Formula & Symmetry & Functional & Result \\
\hline
Cu6As2O6SeS & R3, #146 & GGA-PBEsol & cell volume (hexagonal axes, Z = 3) 833.4 Å³; volume per atom 17.36 Å³ \\
GaInSc10N12 & C2/m, #12 & PET-OMAD-S (machine-learned potential) & cell volume (48 atoms) 534.3 Å³ \\
Fr2TaSCl5 & I4mm & r2SCAN+rVV10 & cell volume (18 atoms) 560.5 Å³; volume per atom 31.14 Å³ \\
Ba2CPNBr2 & Cm, #8 & GGA-PBEsol & cell volume (14 atoms) 409.7 Å³ \\
Fe2K5P4 & C2, #5 & r²SCAN & cell volume 624.6 Å³; number of atoms in the cell 22 \\
Ag2ZnPbSe4 & I-4 & HSE06 & cell volume 438.1 Å³; number of atoms in the cell 16 \\
IrTi3 & Immm, #71 & vdW-DF2 & cell volume 132.8 Å³; number of atoms in the cell 8 \\
RuVZrSi2 & I-4m2, #119 & SevenNet-0 (machine-learned potential) & cell volume 153.3 Å³; number of atoms in the cell 10 \\
AlZn2LiS4 & Pmn21, #31 & r²SCAN & cell volume 314.4 Å³; number of formula units Z 2 \\
ZnCdSb2 & Pca21, #29 & r2SCAN+rVV10 & cell volume (16 atoms) 422.4 Å³ \\
Ge3Si & C2/m & Tersoff (force field) & cell volume (16 atoms) 351.0 Å³ \\
NaAsNCl & R3m, #160 & GGA-PBEsol & cell volume (hexagonal axes) 189.0 Å³; number of formula units Z 3 \\
Ni2AgSbTe4 & I-42m, #121 & r²SCAN & cell volume (16 atoms) 449.1 Å³ \\
TiSiC2 & P63mc, #186 & PET-OMAD-S (machine-learned potential) & cell volume 93.09 Å³; number of formula units Z 2 \\
beta-GaSe & P63/mmc, #194 & GGA-PBE & cell volume 229.8 Å³; number of atoms in the cell 8; volume per atom 28.73 Å³ \\
Mg2CuInSe4 & Cm & HSE06 & cell volume (Z = 2) 411.0 Å³ \\